First-principles data

| formula | symmetry | system | theory | remark | result |
|---|---|---|---|---|---|
| clinopyroxene ZnSiO3 | C2/c | interstitial H | DD-RSH-CAM | - | ε(+1/-1) − E_v 6.11 eV; E_c − ε(+1/-1) 1.71 eV |
| BaZn(CO3)F2 | P63/m | lithium dopant on a zinc site | r2SCAN with HSE06 band edges | further charges may be stable | ε(0/-1) − E_v 1.74 eV; E_c − ε(0/-1) 5.41 eV |
| monoclinic ZrO2 | P21/c | Ge on Zr's site | r²SCAN | - | ε(+1/0) − E_v 0.04 eV; ε(0/-2) − E_v 3.04 eV |
| fergusonite yttrium tantalate | C2/c | native tantalum interstitial | r2SCAN with HSE06 band edges | further charges may be stable | ε(+5/+3) − E_v 3.06 eV; E_c − ε(+5/+3) 2.65 eV |
| non-crystalline Zr18.18Al18.18O63.64 | - | carbon in an interstitial position, avg. over sites | r²SCAN | the same calculation in HSE06 failed its lab check; a learned potential made the glass | ε(-2/-3) − E_v 3.69 eV; ε(-3/-4) − E_v 3.03 eV; ε(+4/+2) − E_v 1.88 eV; ε(+2/0) − E_v 2.60 eV; ε(+1/-1) − E_v 2.64 eV; ε(0/-2) − E_v 2.75 eV |
| Cs2PtC2 | P-3m1 | Al on C's site | HSE06 | - | ε(+1/0) − E_v 0.16 eV; E_c − ε(+1/0) 1.77 eV; ε(0/-1) − E_v 1.34 eV; E_c − ε(0/-1) 0.59 eV |
| low quartz (silica) | - | pair made of a carbon dopant on an oxygen site and a gallium dopant on a silicon site | r²SCAN | C_O–Ga_Si can rearrange into a lower defect | ε(0/-1) − E_v 3.16 eV; ε(-1/-2) − E_v 5.08 eV |
| beta-Ga2O3 | C2/m | Hf on Ga's site next to S on O's site | r²SCAN | Hf_Ga–S_O(+5) may not be converged; the host may rearrange around Hf_Ga–S_O(+5) | ε(+5/+3) − E_v 0.01 eV |
| baddeleyite-type niobium oxynitride | - | native nitrogen interstitial | HSE06 | further charges may be stable | ε(+3/+1) − E_v 0.78 eV; E_c − ε(+3/+1) 1.99 eV; ε(+1/-1) − E_v 1.71 eV; E_c − ε(+1/-1) 1.05 eV |
| Cd2ZnTe3 | Cc | hydrogen in an interstitial position | r2SCAN+rVV10 with HSE06 band edges | - | ε(+1/-1) − E_v 0.99 eV; E_c − ε(+1/-1) 0.77 eV |
| Ba2BN2F | Pnma | nitrogen-on-boron antisite | r2SCAN with HSE06 band edges | further charges may be stable | ε(+2/0) − E_v 1.45 eV; E_c − ε(+2/0) 2.24 eV; ε(0/-1) − E_v 3.08 eV; E_c − ε(0/-1) 0.61 eV; ε(-1/-2) − E_v 3.36 eV; E_c − ε(-1/-2) 0.33 eV |
| ordered Hf0.5Zr0.5O2 | Pc | pair made of a tungsten dopant on a hafnium site and an oxygen vacancy defect, ordered alloy structure | r²SCAN | some electrons of W_Hf–v_O(-3) may be the host's own; some electrons of W_Hf–v_O(-4) may be the host's own | ε(-3/-4) − E_v 4.40 eV |
| gittinsite (CaZrSi2O7) | - | hydrogen in an interstitial position | r2SCAN with HSE06 band edges | further charges may be stable | ε(+1/-1) − E_v 4.55 eV; E_c − ε(+1/-1) 2.04 eV |
| Mg3ZnSe4 | P-43m | Zn on Se's site | DD-RSH-CAM | further charges may be stable | ε(0/-1) − E_v 3.82 eV; E_c − ε(0/-1) 0.30 eV |
| BaP4Te2 | Pnma | germanium dopant on a phosphorus site, 4c site (0.38, 0.25, 0.12) | r2SCAN+rVV10 with HSE06 band edges | - | ε(+1/0) − E_v 0.22 eV; E_c − ε(+1/0) 1.48 eV; ε(0/-1) − E_v 0.33 eV; E_c − ε(0/-1) 1.37 eV |
| LiPrO2 | P21/c | Pr vacancy | r2SCAN with HSE06 band edges | further charges may be stable; 4f levels left out | ε(-2/-3) − E_v 1.50 eV; E_c − ε(-2/-3) 3.46 eV |